Simulation summary

DFT (r2SCAN) run on tetragonal Nb3Ti (P4/mmm) finished: reflectance (450 nm) = 53 %, reflectance (550 nm) = 51 %, reflectance (633 nm) = 56 %, reflectance (650 nm) = 58 %
DFT (r2SCAN) run on CmO2 (Fm-3m) finished: reflectance (450 nm) = 9 %, reflectance (550 nm) = 16 %, reflectance (633 nm) = 17 %, reflectance (650 nm) = 17 %
DFT (r2SCAN) run on tetragonal AgNi3La2Ge4 (P-4m2) finished: reflectance (450 nm) = 42 %, reflectance (550 nm) = 46 %, reflectance (633 nm) = 45 %, reflectance (650 nm) = 45 %
DFT (r2SCAN) run on orthorhombic CuPtSb (Cmce) finished: reflectance (450 nm) = 54 %, reflectance (550 nm) = 61 %, reflectance (633 nm) = 65 %, reflectance (650 nm) = 65 %
DFT (r2SCAN) run on cubic ZnRhZrMg (F-43m) finished: reflectance (450 nm) = 55 %, reflectance (550 nm) = 49 %, reflectance (633 nm) = 44 %, reflectance (650 nm) = 43 %
DFT (r2SCAN) run on orthorhombic ZnNi3La4 (Pmm2) finished: reflectance (450 nm) = 57 %, reflectance (550 nm) = 56 %, reflectance (633 nm) = 56 %, reflectance (650 nm) = 57 %
DFT (r2SCAN) run on tetragonal Bi3Pd12Ca (P4/mmm) finished: reflectance (450 nm) = 63 %, reflectance (550 nm) = 65 %, reflectance (633 nm) = 64 %, reflectance (650 nm) = 63 %
DFT (r2SCAN) run on orthorhombic Pt2NiCa2 (Immm) finished: reflectance (450 nm) = 48 %, reflectance (550 nm) = 49 %, reflectance (633 nm) = 50 %, reflectance (650 nm) = 50 %
r2SCAN+rVV10 run on monoclinic Sc2Po3 (C2/m) finished: reflectance (450 nm) = 38 %, reflectance (550 nm) = 41 %, reflectance (633 nm) = 47 %, reflectance (650 nm) = 48 %
DFT (r2SCAN) run on Y3Ni2Ru (P4/mmm) finished: reflectance (450 nm) = 43 %, reflectance (550 nm) = 45 %, reflectance (633 nm) = 54 %, reflectance (650 nm) = 55 %
DFT (r2SCAN) run on cubic Ag16Sr6N (Im-3m) finished: reflectance (450 nm) = 62 %, reflectance (550 nm) = 65 %, reflectance (633 nm) = 69 %, reflectance (650 nm) = 69 %
r2SCAN+rVV10 run on monoclinic PtAgTe4 (P2/m) finished: reflectance (450 nm) = 67 %, reflectance (550 nm) = 68 %, reflectance (633 nm) = 68 %, reflectance (650 nm) = 69 %
DFT (r2SCAN) run on cubic AlIrCrTi (F-43m) finished: reflectance (450 nm) = 48 %, reflectance (550 nm) = 50 %, reflectance (633 nm) = 55 %, reflectance (650 nm) = 57 %
DFT (r2SCAN) run on hexagonal Ni9SrP5 (P6_3/mmc) finished: reflectance (450 nm) = 46 %, reflectance (550 nm) = 51 %, reflectance (633 nm) = 52 %, reflectance (650 nm) = 52 %
DFT (r2SCAN) run on SrMgCuZn2 (Imm2) finished: reflectance (450 nm) = 61 %, reflectance (550 nm) = 73 %, reflectance (633 nm) = 83 %, reflectance (650 nm) = 84 %
DFT (r2SCAN) run on monoclinic In2CuLa8 (C2/m) finished: reflectance (450 nm) = 64 %, reflectance (550 nm) = 63 %, reflectance (633 nm) = 64 %, reflectance (650 nm) = 64 %
r2SCAN+rVV10 run on monoclinic Ag2Te2S (C2/m) finished: reflectance (450 nm) = 25 %, reflectance (550 nm) = 22 %, reflectance (633 nm) = 27 %, reflectance (650 nm) = 29 %
DFT (r2SCAN) run on orthorhombic Au3Ca2 (Cmcm) finished: reflectance (450 nm) = 40 %, reflectance (550 nm) = 51 %, reflectance (633 nm) = 51 %, reflectance (650 nm) = 52 %
DFT (r2SCAN) run on trigonal Al3Ir2 (P-3m1) finished: reflectance (450 nm) = 41 %, reflectance (550 nm) = 58 %, reflectance (633 nm) = 61 %, reflectance (650 nm) = 61 %
DFT (r2SCAN) run on monoclinic AuPd6Hf2 (C2/m) finished: reflectance (450 nm) = 51 %, reflectance (550 nm) = 50 %, reflectance (633 nm) = 49 %, reflectance (650 nm) = 50 %
DFT (r2SCAN) run on monoclinic PdNiY2 (P2_1/m) finished: reflectance (450 nm) = 47 %, reflectance (550 nm) = 54 %, reflectance (633 nm) = 54 %, reflectance (650 nm) = 54 %
DFT (r2SCAN) run on triclinic NiCoZr2 (P-1) finished: reflectance (450 nm) = 53 %, reflectance (550 nm) = 57 %, reflectance (633 nm) = 58 %, reflectance (650 nm) = 59 %
r2SCAN+U run on Cu2MnCr3O8 (R-3m) finished: reflectance (450 nm) = 18 %, reflectance (550 nm) = 17 %, reflectance (633 nm) = 20 %, reflectance (650 nm) = 21 %
DFT (r2SCAN) run on tetragonal Rh5Ca12 (I4/m) finished: reflectance (450 nm) = 52 %, reflectance (550 nm) = 51 %, reflectance (633 nm) = 53 %, reflectance (650 nm) = 55 %